Compound & Space group & Functional & Result \\
\hline
tetragonal LiCoF$_4$ & #141 & PBE+U & volume of the conventional unit cell (24 atoms) 300.1 Å³ \\
tetragonal FeTa$_2$Te$_6$ & #123 & r2SCAN+rVV10 & volume of the conventional unit cell 229.6 Å³; number of atoms in the cell 9; volume per atom 25.51 Å³ \\
triclinic AlSeCl$_7$ & #1 & r2SCAN+rVV10 & volume of the conventional unit cell (18 atoms) 475.6 Å³ \\
tetragonal SrRu$_2$P$_2$ & #139 & DFT (r2SCAN) & volume of the conventional unit cell (10 atoms) 184.4 Å³ \\
PbGeO2 & Cmc21 & SevenNet-l3i5 (machine-learned potential) & volume of the conventional unit cell 274.1 Å³; number of atoms in the cell 16 \\
rhombohedral NiAl (nickel monoaluminide) & #166 & PET-OMat-S (machine-learned potential) & volume of the conventional unit cell (hexagonal axes, 6 atoms) 75.32 Å³ \\
tetragonal Ta$_4$AlGe & #125 & DFT (PBE) & volume of the conventional unit cell 205.2 Å³; number of atoms in the cell 12; volume per atom 17.10 Å³ \\
orthorhombic LiCaF$_3$ & #62 & DFT (PBE) & volume of the conventional unit cell (Z = 4) 228.4 Å³ \\
cubic Ca$_4$MgNi & #216 & revTPSS & volume of the conventional unit cell 2890 Å³; number of atoms in the cell 96 \\
wurtzite cadmium(II) telluride & - & DFT-LDA & volume of the conventional unit cell (Z = 2) 132.5 Å³; volume per atom 33.14 Å³ \\
orthorhombic Rb$_2$PbO$_3$ & #36 & DFT (PBEsol) & volume of the conventional unit cell (24 atoms) 483.9 Å³; volume per atom 20.16 Å³ \\
rhombohedral CuBiSe$_2$ & #160 & PET-OMat-S (machine-learned potential) & volume of the conventional unit cell (hexagonal axes, Z = 3) 360.2 Å³ \\